Calculated properties

HSE06+SOC predicts that negative charge carriers (e⁻) in La6MgGe2S14 (P3) has a Seebeck coefficient at 900 K (doping 1e+18 per cm³) of -656 μV/K, a Seebeck coefficient at 900 K (doping 1e+19 per cm³) of -458 μV/K, a Seebeck coefficient at 900 K (doping 1e+20 per cm³) of -261 μV/K and a Seebeck coefficient at 900 K (doping 1e+21 per cm³) of -85 μV/K. r²SCAN gives the Ti-Ag-Zn compound TiAgZn2 (Fm-3m) (at the lattice parameters of ZrAgZn2) a lowest optical phonon at the zone centre (negative if imaginary) of 115.6 cm⁻¹. r²SCAN gives niobium gallium antimonide (Nb4GaSb2) (I4/mcm) a unscreened plasma energy of free electrons of 2.43 eV, a least unscreened plasma energy over polarisations of 1.62 eV, a lowest plasmon of 19.28 eV, a sunlight absorbed by an opaque piece of 46 %, a daylight through a 10 nm film of 21 % and a width of hyperbolic range of 0.00 eV. r²SCAN gives the Ca-Rh-Au compound Ca4RhAu2 (R-3m) a shear modulus of 21.8 GPa, a Young's modulus of 56.6 GPa, a Poisson ratio of 0.30, a density of 6.15 g/cm³, a hydrostatic bulk modulus of 47.3 GPa and a universal anisotropy index of 0.32. MACE-MPA-0 (machine-learned potential) gives Cd4Al3GaAs4O4 (P1) a bulk modulus of 72 GPa. r2SCAN+rVV10 with HSE06 band edges gives the ZrNi3(0001)/CuAlS2(103) interface (remark: this method failed a lab check: a barrier's change between two metals on one substrate) an electron barrier of 1.66 eV and a hole barrier of 1.48 eV. r²SCAN predicts that Cu2AlBS4 (I-4) has an electronic permittivity of 6.79, an ionic permittivity of 1.75, a refractive index of 2.61, a birefringence of 0.035, a reflectance below the gap of 0.198 and an electronic polarisability of 20.3 Å³ per formula unit. r2SCAN+U and HSE06 gives NiGaCrO4 (P4122) (remark: signs depend on the cell's orientation) a piezoelectric strain coefficient (d14) of 0.1 pC/N. r²SCAN predicts that the Pd-Au compound Pd3Au (Pmmn) has a formation energy of -0.03 eV per atom. PET-MAD-S 1.6 (machine-learned potential) gives K3HF2 (P-3m1) a bulk modulus of 25 GPa. r²SCAN predicts that the Ca-La-Pd-Pt compound Ca2La2PdPt2 (C2/m) has an electrons per atom (filled shells, La 5d) of 2.2, a band centre from the Fermi level (filled shells, La 5d) of -2.39 eV, an electrons per atom (filled shells, La 4f) of 0.2, a band centre from the Fermi level (filled shells, La 4f) of -2.61 eV, an electrons per atom (filled shells, Pd 4d) of 9.3 and a band centre from the Fermi level (filled shells, Pd 4d) of -3.40 eV. r²SCAN predicts that Si64Se (P-43m) has a magnetic moment of 0.00 μB per atom. HSE06+SOC predicts that negative charge carriers (e⁻) in Ga4AsP3 (P-43m) has a highest power factor over relaxation time (with a coefficient of at least 100 microvolt per K, 300 K) of 2.1 ×10¹⁰ W/(m K² s). r2SCAN+rVV10 predicts that RuO2(100) with a TiSb2(110) overlayer has a work of separation of 3.34 J/m², a shortest distance across of 1.86 Å and a contact potential of -0.928 eV. r²SCAN gives lutetium scandium oxide (LuSc3O6) (R3) (at the lattice parameters of LaSc3O6) a lowest optical phonon at the zone centre (negative if imaginary) of 147.9 cm⁻¹, a mean electronic relative permittivity of 4.306, a long-wavelength refractive index (mean over directions) of 2.075 and a birefringence (extraordinary less ordinary index) of -0.080. r²SCAN predicts that the Zr-Ti compound Zr3Ti (P63/mmc) has a states at the Fermi level per eV per atom of its element (Zr 4d) of 0.63 and a states at the Fermi level per eV per atom of its element (Ti 3d) of 1.06. r²SCAN gives the Ba-Sr-Mg compound Ba3Sr12Mg (P4/mmm) a formation energy of 0.03 eV per atom. r²SCAN predicts that BaFeZnGa2 (P4/mmm) has an electrons per atom (filled shells, Ga 4s) of 1.5, a band centre from the Fermi level (filled shells, Ga 4s) of -6.02 eV, an electrons per atom (filled shells, Ga 4p) of 2.5 and a band centre from the Fermi level (filled shells, Ga 4p) of -2.28 eV. r2SCAN+U gives SrCa7Mn7CrO21 (P1) a magnetic moment of 0.57 μB per atom. r²SCAN predicts that calcium oxide (CaO) (P4/mmm) has a bulk modulus of 99 GPa. In the lab, CaO (Fm-3m) shows a bulk modulus of 112 GPa (300 K, adiabatic). r²SCAN predicts that CuMnPa2O8 (P1) has a magnetic moment of 0.00 μB per atom. r²SCAN gives Ca3La2Ag4 (P-3m1) a states at the Fermi level per eV per atom of its element (Ca 3d) of 0.49, a states at the Fermi level per eV per atom of its element (La 5d) of 1.39, a states at the Fermi level per eV per atom of its element (La 4f) of 0.11 and a states at the Fermi level per eV per atom of its element (Ag 4d) of 0.045. RPA+ on r2SCAN's orbitals predicts that S_i diffusion in zinc oxide (ZnO) (wurtzite, charge state 0) (remark: this method missed its lab check) has a migration barrier (in all three dimensions) of 0.80 eV. HSE gives Zr3SSe5 (P3m1) a calculated band gap of 1.03 eV. r²SCAN predicts that the (10-11) surface of Nb2RhAl3 (P63/mmc) (ending in 2 Al over Rh) has a work function of 4.67 eV. r2SCAN+rVV10 gives zinc indium antimonide (ZnIn6Sb2) (P-62m) a quadrupole coupling size (Sb) of 96.8 MHz and a highest NQR line (Sb) of 29.0 MHz. r2SCAN+rVV10 gives amorphous Si50Hf27Al23 oxynitride with 50% N (remark: a learned potential made the glass; this method failed its lab check; its conductivities tend to be low) a Allen-Feldman thermal conductivity (100 K) of 0.336 W/(m K), a Allen-Feldman thermal conductivity (150 K) of 0.503 W/(m K), a Allen-Feldman thermal conductivity (200 K) of 0.635 W/(m K), a Allen-Feldman thermal conductivity (250 K) of 0.736 W/(m K), a Allen-Feldman thermal conductivity (400 K) of 0.920 W/(m K) and a Allen-Feldman thermal conductivity (500 K) of 0.985 W/(m K). r²SCAN predicts that an atomically thin sheet of titanium diselenide (TiSe2) has a lattice constant a of 3.555 Å and a height between the outermost atoms of 3.046 Å. r²SCAN predicts that Li2RaGeS4 (I-42m) has a field gradient Vzz (Li) of 0.174 ×10²¹ V/m², a field gradient's asymmetry (Li) of 0.00, a quadrupole coupling size (Li) of 0.168 MHz, a highest NQR line (Li) of 0.084 MHz, a field gradient Vzz (Ra) of -5.29 ×10²¹ V/m² and a field gradient's asymmetry (Ra) of 0.00. r²SCAN predicts that Sn6TaOF15 (Cc) has a mean Bader basin volume (Sn) of 24.9 Å³, a mean Bader basin volume (Ta) of 9.0 Å³, a mean Bader basin volume (O) of 15.9 Å³ and a mean Bader basin volume (F) of 15.7 Å³. r²SCAN predicts that Bi2ZnZrO6 (R3) (remark: elastically unstable) has a density of 8.06 g/cm³. r²SCAN predicts that the Y-Sc-Ir compound YSc2Ir3 (P4/mmm) has a resistivity times mean free path along worst axis of 24.3 ×10⁻¹⁶ Ω m².